First-principles data

We ran r2SCAN on tetragonal La5CO4 [#87] and found that its single-crystal elastic constant C16 is 14.7 GPa.
When Mg2In6Bi [C2/m] is calculated with r2SCAN, the single-crystal elastic constant C46 is 1.3 GPa.
We ran r2SCAN on orthorhombic YbPtIn2 [#63] and found that its single-crystal elastic constant C44 is 37.4 GPa, its single-crystal elastic constant C55 is 62.4 GPa and its single-crystal elastic constant C66 is 29.7 GPa.
When cubic Ti3Co20B6 [#225] is calculated with r2SCAN, the single-crystal elastic constant C11 is 394 GPa, the single-crystal elastic constant C12 is 160 GPa and the single-crystal elastic constant C44 is 124 GPa.
When hexagonal ZrRhGa [#189] is calculated with r2SCAN, the single-crystal elastic constant C11 is 246 GPa, the single-crystal elastic constant C12 is 121 GPa, the single-crystal elastic constant C13 is 148 GPa, the single-crystal elastic constant C33 is 157 GPa and the single-crystal elastic constant C44 is 72.3 GPa.
When Mg2TiGeN4 [Pmn21] is calculated with r2SCAN, the single-crystal elastic constant C44 is 81.0 GPa, the single-crystal elastic constant C55 is 79.8 GPa and the single-crystal elastic constant C66 is 59.7 GPa.
We ran r2SCAN on tetragonal MgIr2Ga [#123] and found that its single-crystal elastic constant C11 is 360 GPa, its single-crystal elastic constant C12 is 119 GPa, its single-crystal elastic constant C13 is 144 GPa, its single-crystal elastic constant C33 is 334 GPa, its single-crystal elastic constant C44 is 120 GPa and its single-crystal elastic constant C66 is 96.4 GPa.
When rhombohedral Zn2Fe3RhO8 [#166] is calculated with r2SCAN+U, the single-crystal elastic constant C11 is 294 GPa, the single-crystal elastic constant C12 is 141 GPa, the single-crystal elastic constant C13 is 134 GPa, the single-crystal elastic constant C33 is 297 GPa, the single-crystal elastic constant C44 is 54.7 GPa and the single-crystal elastic constant C14 is 10.3 GPa.